{"formula": "Ba5SrAg4", "sg": "C2/m", "xc": "r2SCAN", "formation enthalpy [eV/atom]": -0.17}
{"formula": "AuLaSb2", "sg": "P4/nmm", "xc": "r2SCAN+rVV10", "formation enthalpy [eV/atom]": -0.87}